First-principles data

TiMo<sub>2</sub> (Fmmm, No. 69) was studied in r2SCAN, where its ε<sub>1</sub> at 633 nm equals -4.1 and its imaginary part of the relative permittivity at 633 nm equals 28. KTl<sub>3</sub>Co<sub>2</sub>Cl<sub>8</sub> (P-3m1, No. 164) was studied in r2SCAN+U+rVV10, where its mean net atomic charge of K from Bader analysis equals 0.84 e, its mean net atomic charge of Tl from Bader analysis equals 0.79 e, its mean net atomic charge of Co from Bader analysis equals 1.23 e and its mean net atomic charge of Cl from Bader analysis equals -0.71 e.